Crystal	Case	Theory	Remark	Result
amorphous TeO2	Hf on Te's site	HSE06 hybrid DFT	this method failed its lab check; a learned potential made the glass; the carrier often lies away from the defect	site-to-site spread (1σ) of the (+1/0) transition level above the valence band maximum 0.20 eV; site-to-site spread (1σ) of the (0/-1) transition level above the valence band maximum 0.29 eV
a-La2Si2O7	Al incorporated on the Si site	HSE06 hybrid DFT	this method failed its lab check; a learned potential made the glass; the carrier often lies away from the defect	site-to-site spread (1σ) of the (0/-1) transition level above the valence band maximum 0.17 eV